Computed values

r²SCAN+U gives PbCuNiF6 (P-31c) a μ_F of 0.00 Bohr magnetons. DFT (r2SCAN) predicts that VFeCoIr (Pmmm) has a μ_V of -1.42 Bohr magnetons, a μ_Fe of 2.75 Bohr magnetons, a μ_Co of 1.53 Bohr magnetons and a μ_Ir of 0.27 Bohr magnetons. r²SCAN+rVV10 predicts that Fr$_{2}$KEuBr$_{6}$ (Fm-3m) has a μ_Eu of 6.22 Bohr magnetons and a μ_Br of -0.04 Bohr magnetons. DFT (r2SCAN) gives HfNiIrPt (Pmmm) a μ_Hf of -0.05 Bohr magnetons, a μ_Ni of 0.55 Bohr magnetons, a μ_Ir of 0.18 Bohr magnetons and a μ_Pt of 0.11 Bohr magnetons. DFT (r2SCAN) predicts that SrCuRuO$_{6}$ (C2) has a μ_Ru of 0.41 Bohr magnetons. r²SCAN+U gives K2MnSi4O10 (P-1) a μ_Mn of 4.13 Bohr magnetons. DFT (r2SCAN) predicts that SrCuNpO$_{5}$ (P-1) has a μ_Cu of 0.59 Bohr magnetons. r²SCAN+rVV10 predicts that Y$_{5}$CuBi$_{3}$ (P-62m) has a μ_Cu of 0.05 Bohr magnetons. r²SCAN+U predicts that RbLiNpBr$_{6}$ (P-31c) has a μ_Np of 2.99 Bohr magnetons. DFT (r2SCAN) predicts that MnFeIr4Ga2 (P4/mmm) has a μ_Mn of 3.81 Bohr magnetons, a μ_Fe of 3.42 Bohr magnetons and a μ_Ir of 0.46 Bohr magnetons. r²SCAN+rVV10 gives CsCeS$_{2}$ (R-3m) a μ_Ce of 0.99 Bohr magnetons. r²SCAN+rVV10 gives rhombohedral Ce3K3PbS8 (R-3m, #166) a μ_Ce of 0.40 Bohr magnetons. DFT (r2SCAN) gives Pu2ClF6 (Immm) a μ_Pu of 4.02 Bohr magnetons. DFT (r2SCAN) gives PdCr$_{3}$S$_{6}$ (R-3) a μ_Pd of -0.31 Bohr magnetons and a μ_S of -0.06 Bohr magnetons. DFT (r2SCAN) gives Hf3MnB7 (Cmcm) a μ_Mn of 1.70 Bohr magnetons. r²SCAN+U gives TlFeOsO$_{6}$ (P312) a μ_Fe of 3.93 Bohr magnetons, a μ_Os of -0.75 Bohr magnetons and a μ_O of 0.03 Bohr magnetons.